According to r2SCAN, BeBrI3Na2 in Cm has a bulk modulus of 10 GPa.